When cubic TaW7 [Im-3m] is calculated with r2SCAN, the rms vibrational amplitude of tantalum along a single axis at T = 0 K is 0.025 Å and the rms vibrational amplitude of tungsten along a single axis at T = 0 K is 0.025 Å. When a tetragonal Ba2OTe(001) slab [P4/nmm] (terminated by Ba over Te, from the bulk band edges) is calculated with r²SCAN+rVV10, the CBM depth below vacuum is 2.06 eV. We ran r²SCAN + spin-orbit coupling on n-type conduction in orthorhombic Ag2SnSiS4 [Pmn21] and found that its peak thermoelectric power factor per relaxation time at 300 K is 11 ×10¹⁰ W/(m K² s), its peak thermoelectric power factor per relaxation time at 600 K is 24 ×10¹⁰ W/(m K² s) and its peak thermoelectric power factor per relaxation time at 900 K is 35 ×10¹⁰ W/(m K² s). We ran r2SCAN on monoclinic AgPd2Te2 [C2/m] and found that its ρλ product along the least favorable axis is 11.6 ×10⁻¹⁶ Ω m². We ran r²SCAN+rVV10 on orthorhombic GeSbS [Pnna] and found that its in-plane electron effective mass is 0.46 m₀, its n-type DOS effective mass is 1.2 m₀, its Nc at 300 K is 3.2e+19 per cm³, its spacing of the two lowest CBs is 0.00 eV, its hole effective mass mh* is 1.6 m₀ and its in-plane hole mass is 1.6 m₀. When Cu2Nb8O21 [C2/m] is calculated with r2SCAN, the mean linear CTE at 300 K is 5.1 10⁻⁶/K, the mean αL (300–1000 K) is 6.3 10⁻⁶/K, the fully quasi-harmonic thermal expansion coefficient at 300 K is 5.2 10⁻⁶/K, the Grüneisen parameter γ at 300 K is 1.18, the isochoric temperature derivative of pressure at 300 K is 3.3 MPa/K and the relative volume increase due to zero-point motion is 0.59 % of volume. When an orthorhombic CdGaAlSiAs4(101) slab [P2221] is calculated with r2SCAN, the E_surf is 0.66 J/m². We ran r2SCAN on tetragonal ScIr4Sn6 [I-42m] and found that its formation energy is -0.38 eV atom⁻¹. We ran HLE17 on tetragonal In2Ga2AlP5 [I-4m2] and found that its computed band-gap energy is 1.74 eV. When a rhombohedral Sn4SbP2(10-11) slab [R-3m] (10.5 Å film) is calculated with r2SCAN, the E_surf is 0.44 J/m². When monoclinic Fr2In2As2O [C2/m] is calculated with r²SCAN + spin-orbit coupling, the r2SCAN gap with SOC is 1.12 eV. When n-type conduction in orthorhombic distrontium stannate (Sr2SnO4) [Cmce] is calculated with HSE06 + spin-orbit coupling, the peak thermoelectric power factor per relaxation time at 300 K is 2.6 ×10¹⁰ W/(m K² s), the peak thermoelectric power factor per relaxation time at 600 K is 7.2 ×10¹⁰ W/(m K² s) and the peak thermoelectric power factor per relaxation time at 900 K is 13 ×10¹⁰ W/(m K² s). When tetragonal Ba2SrBN3 [P4/mmm] is calculated with r²SCAN + spin-orbit coupling (remark: The undoped crystal's own electrons and holes change the coefficient by 10 μV/K or more up to 10¹⁸ per cm³ at 900 K, and the second set's often at heavier doping and lower temperature too. Those values hang on the gap, and on giving electrons and holes the same relaxation time. r2SCAN usually makes a gap too narrow), the 600 K conductivity-to-relaxation-time ratio (undoped) is 0.00014 ×10¹⁸ per Ω m s and the 900 K conductivity-to-relaxation-time ratio (undoped) is 0.011 ×10¹⁸ per Ω m s. When monoclinic Tl(NH3)2Br [C2/c] is calculated with r²SCAN+rVV10, the main component Vzz of the EFG tensor at Tl is -20.3 ×10²¹ V/m², the asymmetry parameter of the electric field gradient at Tl is 0.52, the main component Vzz of the EFG tensor at N is -6.48 ×10²¹ V/m², the asymmetry parameter of the electric field gradient at N is 0.11, the unsigned quadrupole coupling constant (QCC) of N is 3.21 MHz and the highest N NQR frequency is 2.49 MHz. We ran r2SCAN on monoclinic Sc2Cu4Zn3 [C2/m] and found that its absorptive part of the interband relative permittivity at 0.5 eV is 85, its absorptive part of the interband relative permittivity at 0.75 eV is 53, its absorptive part of the interband relative permittivity at 1 eV is 33, its absorptive part of the interband relative permittivity at 1.25 eV is 28, its absorptive part of the interband relative permittivity at 1.5 eV is 21 and its absorptive part of the interband relative permittivity at 2 eV is 12. When α-Al (100) deposited on tetragonal germanium dioxide (100) is calculated with r²SCAN+rVV10, the shortest distance across the interface is 1.72 Å and the interface dipole barrier is -1.23 eV. We ran HSE06 on trigonal LiRhTeO6 [P-31c] and found that its computed band-gap energy is 0.31 eV. When MnNiRhSn [F-43m] is calculated with r2SCAN, the reflectance at 450 nm is 38 %, the reflectance at 550 nm is 44 %, the reflectance at 633 nm is 44 % and the reflectance at 650 nm is 44 %. When CsMnSeBr6 [P1] is calculated with r²SCAN+U+rVV10 shifted to the HSE06 gap, the refractive index (589 nm, 41° from c) is 1.67, the RI at 589 nm (vibration direction 40° from a) is 2.45 and the refractive index at 589 nm in a direction 33° from the b axis is 2.52. We ran HISS+SOC on tetragonal ScSbSe [P4/nmm] and found that its lowest zone-centre optic mode frequency (negative when imaginary) is 48.61 cm⁻¹. When triclinic PtCuGa2 [P-1] is calculated with r2SCAN, the ρλ product along the least favorable axis is 14.9 ×10⁻¹⁶ Ω m². We ran r²SCAN+rVV10 on orthorhombic Cs9In5As8 [Ccce] and found that its volume is 36.5 Å3/atom. We ran r2SCAN on FrK2PdF5 [P4/mbm] and found that its formation energy is -2.50 eV atom⁻¹. When triclinic C13H14N2O3S [P-1] is calculated with r²SCAN+rVV10, the main component Vzz of the EFG tensor at S is 20.3 ×10²¹ V/m², the asymmetry parameter of the electric field gradient at S is 0.69, the unsigned quadrupole coupling constant (QCC) of S is 34.0 MHz and the highest S NQR frequency is 18.3 MHz. We ran r2SCAN on orthorhombic Sc4Pd7Si2 [Pbam] and found that its Sc-3d N(EF) per eV per Sc atom is 0.59, its Pd-4d N(EF) per eV per Pd atom is 0.16 and its Si-3p N(EF) per eV per Si atom is 0.43. When monoclinic Pb2HgSeS2 [C2/c] is calculated with HSE06 (remark: doubtful), the electron effective mass m* is 0.25 m₀. In experiments on Ba2NiF6 (I4/mmm), the ordered moment is 1.9 μB (tetragonal, for Ni, 4.2 K). We ran HSE06 on tetragonal Ba2NiF6 [I4/mmm] and found that its max abs(m) in Ni atomic spheres is 1.73 μB. When orthorhombic Ti2Ni3Rh3 [Pmmm] is calculated with r2SCAN, the absorptive part of the interband relative permittivity at 0.5 eV is 34, the absorptive part of the interband relative permittivity at 0.75 eV is 32, the absorptive part of the interband relative permittivity at 1 eV is 30, the absorptive part of the interband relative permittivity at 1.25 eV is 34, the absorptive part of the interband relative permittivity at 1.5 eV is 40 and the absorptive part of the interband relative permittivity at 2 eV is 51. We ran r²SCAN with HSE06 band edges on Mg on Ga's site in AgGa3As2Se2 [P-4m2] (site 2f at 0.5 0.5 0.26, in the growth that favours it most) and found that its formation energy in the 0 charge state with the Fermi level at the valence band maximum is 1.22 eV and its formation energy in the -1 charge state with the Fermi level at the valence band maximum is 1.27 eV. When C16H16O2S [P-1] is calculated with r²SCAN+rVV10, the G is 6.9 GPa, the Young modulus is 17.6 GPa, the Poisson's ratio is 0.28, the calculated density is 1.41 g cm⁻³, the bulk modulus B is 13.0 GPa and the universal anisotropy factor AU is 2.1. When tetragonal Zr3NbRh2 [P4/mmm] is calculated with r2SCAN, the average Bader volume of Zr is 14.8 Å³, the average Bader volume of Nb is 22.1 Å³ and the average Bader volume of Rh is 22.3 Å³. We ran r2SCAN on a (111) slab of cubic neptunium dihydride (NpH2) [Fm-3m] (5.9 Å film) (remark: not the ground state) and found that its work function φ is 3.29 eV.